Computed values

Q: What does r2SCAN+rVV10 give for a-Sn0.51Zn0.49O1.51 (remark: a learned potential made the glass)?
A: The electronic contribution to the dielectric constant is 4.27 and the static dielectric constant ε_0 is 14.1.

Q: What does r2SCAN+rVV10 shifted to the HSE06 gap give for RbKRuBr6 (C2)?
A: The refractive index at 589 nm nearly normal to the ab plane is 2.08, the principal refractive index at 589 nm (4° from a) is 2.31 and the refractive index n along [010] at λ = 589 nm is 2.41.

Task: estimate the r2SCAN+rVV10 result for the (111) surface of BaSe2 (C2/c) (ending in Se over Ba, Se and Se).
Answer: surface energy γ 0.44 J/m^2

Q: What does r²SCAN give for Sc5Zn2Te (I4/mcm)?
A: The magnetic polarization J is 0.10 T and the spin polarization of the density of states at the Fermi level is 42 %.

Task: estimate the r²SCAN result for Pd8AuAl2 (C2/m).
Answer: bare intraband plasma frequency ħω_p 4.91 eV, lowest bare plasma energy over all polarisations 4.31 eV, −ε′/ε″ (633 nm) 0.51, fraction of incident sunlight absorbed by an opaque specimen 34 %, daylight transmission at 10 nm thickness 27 % and hyperbolic window width 0.00 eV

Q: What does r2SCAN+U give for Ti(SO3)2 (P21/c)?
A: The bulk modulus B_0 is 45 GPa.

Task: estimate the HSE result for PdCrF6 (#2).
Answer: calculated minimum direct band gap 2.30 eV

Task: estimate the r2SCAN+U result for TlSrUBr6 (#163).
Answer: per-atom electron population of the occupied Br(4p) states 5.5 and occupied Br 4p band center relative to the valence band maximum -3.28 eV